Simulation summary

[r2SCAN+U] SrCoRuO5 in C2/c: depth of the opposite-spin VBM below the overall VBM = 0.73 eV, CBM offset between the two spin channels = 0.38 eV
[r2SCAN+U] Li4AgCrCl8 in Cmmm: depth of the opposite-spin VBM below the overall VBM = 0.00 eV, CBM offset between the two spin channels = 1.28 eV